r2SCAN + SOC gives monoclinic C11H20N2O (space group P2_1, monoclinic) a valence spin splitting of 0.00 meV and a conduction spin splitting of 0.00 meV.

r2SCAN + SOC gives monoclinic Sc2Cs3As3 (space group P2_1/m, monoclinic) a valence spin splitting of 0.00 meV, a valence spin splitting coefficient α of 0.00 eV Å, a conduction spin splitting of 0.00 meV and a conduction spin splitting coefficient α of 0.00 eV Å.

r2SCAN + SOC gives monoclinic C6H7N3O (space group C2/c, monoclinic) a valence spin splitting of 0.00 meV, a valence spin splitting coefficient α of 0.00 eV Å, a conduction spin splitting of 0.00 meV and a conduction spin splitting coefficient α of 0.00 eV Å.

r2SCAN + SOC predicts that C10H9NO4 (space group P-1) has a valence spin splitting of 0.00 meV, a valence spin splitting coefficient α of 0.00 eV Å, a conduction spin splitting of 0.00 meV and a conduction spin splitting coefficient α of 0.00 eV Å.

r2SCAN + SOC predicts that monoclinic Tl3Rb2CsBr6 (space group C2/m, monoclinic) has a valence spin splitting of 0.00 meV, a valence spin splitting coefficient α of 0.00 eV Å, a conduction spin splitting of 0.00 meV and a conduction spin splitting coefficient α of 0.00 eV Å.

r2SCAN + SOC predicts that Ba4PbO5 (space group I4) has a valence spin splitting of 0.00 meV, a conduction spin splitting of 0.00 meV and a conduction spin splitting coefficient α of 0.10 eV Å.

r2SCAN + SOC predicts that cubic ordered Cs0.875Na0.125Si (space group Pa-3, cubic) has a valence spin splitting of 0.00 meV, a valence spin splitting coefficient α of 0.00 eV Å, a conduction spin splitting of 0.00 meV and a conduction spin splitting coefficient α of 0.00 eV Å.

r2SCAN + SOC gives orthorhombic PbKIF2 (space group Cmcm, orthorhombic) a valence spin splitting of 0.00 meV, a valence spin splitting coefficient α of 0.00 eV Å, a conduction spin splitting of 0.00 meV and a conduction spin splitting coefficient α of 0.00 eV Å.

r2SCAN + SOC predicts that rhombohedral SrTl2Se2 (space group R-3m, rhombohedral) has a valence spin splitting of 0.00 meV, a valence spin splitting coefficient α of 0.00 eV Å, a conduction spin splitting of 0.00 meV and a conduction spin splitting coefficient α of 0.00 eV Å.

r2SCAN + SOC predicts that CaThV2O8 (space group I-4m2) has a valence spin splitting of 0.00 meV and a conduction spin splitting of 0.00 meV.

r2SCAN + SOC predicts that Li10N3Br (space group P-6m2) has a valence spin splitting of 9 meV and a conduction spin splitting of 0.00 meV.

r2SCAN + SOC gives orthorhombic W2CeBaN6 (space group Amm2, orthorhombic) a valence spin splitting of 2 meV, a conduction spin splitting of 0.00 meV and a conduction spin splitting coefficient α of 0.25 eV Å.

r2SCAN + SOC gives SrAcAl3O7 (space group Cmm2) a valence spin splitting of 7 meV, a valence spin splitting coefficient α of 0.06 eV Å and a conduction spin splitting of 0.00 meV.

r2SCAN + SOC predicts that C9H13ClN2O5 (space group P-1) has a valence spin splitting of 0.00 meV, a valence spin splitting coefficient α of 0.00 eV Å, a conduction spin splitting of 0.00 meV and a conduction spin splitting coefficient α of 0.00 eV Å.

r2SCAN + SOC gives orthorhombic Al4CdS7 (space group Pmn2_1, orthorhombic) a valence spin splitting of 0.00 meV and a conduction spin splitting of 0.00 meV.

r2SCAN + SOC gives Li8Sb2Po (space group Immm) a valence spin splitting of 0.00 meV, a valence spin splitting coefficient α of 0.00 eV Å, a conduction spin splitting of 0.00 meV and a conduction spin splitting coefficient α of 0.00 eV Å.

r2SCAN + SOC gives Rb2CuScBr6 (space group Fm-3m) a valence spin splitting of 0.00 meV, a valence spin splitting coefficient α of 0.00 eV Å, a conduction split off energy of 0.034 eV, a conduction spin splitting of 0.00 meV and a conduction spin splitting coefficient α of 0.00 eV Å.

r2SCAN + SOC predicts that rhombohedral Pt2KTe3 (space group R-3m, rhombohedral) has a valence spin splitting of 0.00 meV, a valence spin splitting coefficient α of 0.00 eV Å, a conduction spin splitting of 0.00 meV and a conduction spin splitting coefficient α of 0.00 eV Å.

r2SCAN + SOC predicts that Mg3Te2Se (space group Cc) has a valence spin splitting of 0.00 meV and a conduction spin splitting of 0.00 meV.

r2SCAN + SOC gives orthorhombic IrNa3H6 (space group Pnma, orthorhombic) a valence spin splitting of 0.00 meV, a valence spin splitting coefficient α of 0.00 eV Å, a conduction spin splitting of 0.00 meV and a conduction spin splitting coefficient α of 0.00 eV Å.

r2SCAN + SOC gives C5H5N5O2 (space group P-1) a valence spin splitting of 0.00 meV, a valence spin splitting coefficient α of 0.00 eV Å, a conduction spin splitting of 0.00 meV and a conduction spin splitting coefficient α of 0.00 eV Å.

r2SCAN + SOC gives tetragonal Pt4Zr2HfSb4 (space group I-42m, tetragonal) a valence spin splitting of 0.00 meV, a valence spin splitting coefficient α of 0.08 eV Å, a conduction spin splitting of 0.00 meV and a conduction spin splitting coefficient α of 0.06 eV Å.

r2SCAN + SOC predicts that K2NiF4-type CoLaSrO4 (space group I4mm, tetragonal) has a valence spin splitting of 11 meV and a conduction spin splitting of 0.00 meV.

r2SCAN + SOC predicts that trigonal Mo2GaTlO8 (space group P-3m1, trigonal) has a valence spin splitting of 0.00 meV, a valence spin splitting coefficient α of 0.00 eV Å, a conduction spin splitting of 0.00 meV and a conduction spin splitting coefficient α of 0.00 eV Å.

r2SCAN + SOC predicts that Li2Tl(CO3)(PO4) (space group P21/m) has a valence spin splitting of 0.00 meV, a valence spin splitting coefficient α of 0.00 eV Å, a conduction spin splitting of 0.00 meV and a conduction spin splitting coefficient α of 0.00 eV Å.

r2SCAN + SOC gives monoclinic Sr2GeSb2 (space group P2_1/c, monoclinic) a valence spin splitting of 0.00 meV, a valence spin splitting coefficient α of 0.00 eV Å, a conduction spin splitting of 0.00 meV and a conduction spin splitting coefficient α of 0.00 eV Å.

r2SCAN + SOC gives rhombohedral Sn4GaSb5 (space group R3m, rhombohedral) a valence spin splitting of 62 meV, a conduction spin splitting of 0.00 meV and a conduction spin splitting coefficient α of 0.17 eV Å.

r2SCAN + SOC gives C14H11N3S (space group C2) a valence spin splitting of 1 meV and a conduction spin splitting of 0.00 meV.

r2SCAN + SOC gives C16H10HgN4O2 (space group P-1) a valence spin splitting of 0.00 meV, a valence spin splitting coefficient α of 0.00 eV Å, a conduction spin splitting of 0.00 meV and a conduction spin splitting coefficient α of 0.00 eV Å.

r2SCAN + SOC predicts that monoclinic KH2PO4 (space group P2_1/c, monoclinic) has a valence spin splitting of 0.00 meV, a valence spin splitting coefficient α of 0.00 eV Å, a conduction spin splitting of 0.00 meV and a conduction spin splitting coefficient α of 0.00 eV Å.

r2SCAN + SOC predicts that monoclinic ordered Cs0.25Rb0.5K0.25Br (space group P2/m, monoclinic) has a valence spin splitting of 0.00 meV, a valence spin splitting coefficient α of 0.00 eV Å, a conduction spin splitting of 0.00 meV and a conduction spin splitting coefficient α of 0.00 eV Å.

r2SCAN + SOC gives monoclinic KAsSeS (space group Cc, monoclinic) a valence spin splitting of 3 meV, a valence spin splitting coefficient α of 0.08 eV Å, a conduction spin splitting of 6 meV and a conduction spin splitting coefficient α of 0.11 eV Å.